CaH₂P₄O₁₂ (P2₁/c, No. 14), T = 300 K; r2SCAN; isochoric volumetric heat capacity: 1.86 MJ/(m³ K)